DFT results

Sc₂SeS [R-3m, no. 166] by PBEsol → unit cell volume (hexagonal axes) 220.2 Å³, number of formula units Z 3, volume per atom 18.35 Å³
vanadium pentoxide (V₂O₅) [P-1, no. 2] by PET-MAD-S 1.6+D3(BJ) (machine-learned potential) → unit cell volume 90.29 Å³, number of atoms in the cell 7
CaCu₂O₃ [Cmmm, no. 65] by r2SCAN+U+rVV10 → unit cell volume 140.5 Å³, number of atoms in the cell 12, volume per atom 11.71 Å³
SrLaMn₃O₇ [P2₁, no. 4] by PBE+U → unit cell volume 350.9 Å³, number of atoms in the cell 24
Rh2Sb [Fm-3m] by LDA → unit cell volume 208.2 Å³, number of atoms in the cell 12
Hf₂Pd₃Ag [P4mm, no. 99] by r2SCAN+SOC → unit cell volume 103.0 Å³, number of formula units Z 1, volume per atom 17.16 Å³
ScSiTe₃ [R-3, no. 148] by r2SCAN+rVV10 → unit cell volume (hexagonal axes) 916.2 Å³, number of atoms in the cell 30
2H-tin disulfide by PET-OMAD-S+D3(BJ) (machine-learned potential) → unit cell volume (Z = 1) 63.05 Å³
CdGeBr₄ [C2/m, no. 12] by LDA → unit cell volume (Z = 2) 326.2 Å³
Y₂Ge₃N₄ [P2₁, no. 4] by r2SCAN → unit cell volume 283.5 Å³, number of formula units Z 2
TiBiO₄ [Cmcm, no. 63] by SevenNet-0 (machine-learned potential) → unit cell volume (24 atoms) 327.4 Å³
Ag₂Al [Pnma, no. 62] by SG4 → unit cell volume (12 atoms) 193.0 Å³
Ba5Ta4O15 [P-3m1] by HSE06 → unit cell volume 344.4 Å³, number of atoms in the cell 24
gallium vanadate (GaVO₄) [I-4, no. 82] by r2SCAN+U → unit cell volume 232.9 Å³, number of formula units Z 2
SrCa₃SiGeO₈ [C2, no. 5] by PBEsol → unit cell volume 388.2 Å³, number of formula units Z 2
La2BiF2Cl [P4mm] by PET-MAD-S 1.6 (machine-learned potential) → unit cell volume (Z = 1) 136.4 Å³
MoRuNi2 [C2/m] by HSE06 → unit cell volume 98.06 Å³, number of atoms in the cell 8
Ce₂Fe₉Al₈ [R-3m, no. 166] by PBE → unit cell volume (hexagonal axes) 844.7 Å³, number of atoms in the cell 57, volume per atom 14.82 Å³
Ac₂SeF₄ [R-3m, no. 166] by r2SCANh → unit cell volume (hexagonal axes, 21 atoms) 387.0 Å³, volume per atom 18.43 Å³
MgCoF₅ [C2/c, no. 15] by PBE+U → unit cell volume 346.1 Å³, number of atoms in the cell 28, volume per atom 12.36 Å³
Hg₄Se₃Te [Cm, no. 8] by r2SCAN → unit cell volume 495.9 Å³, number of formula units Z 2
cesium hexafluorosilicate (Cs₂SiF₆) [Fm-3m, no. 225] by r2SCAN → unit cell volume 701.3 Å³, number of atoms in the cell 36
LaCu₆Ti₈O₂₄ [Pm-3, no. 200] by r2SCAN → unit cell volume 402.9 Å³, number of formula units Z 1
RhAu₂Zn₄ [I4/mmm, no. 139] by PET-OMat-S (machine-learned potential) → unit cell volume (14 atoms) 233.3 Å³